When monoclinic Ba3Br4I4Sr (space group No. 6) is calculated with PET-OMat-S (machine-learned potential), the unit-cell volume is 453.6 Å³, the number of formula units Z is 1 and the volume per atom is 37.80 Å³.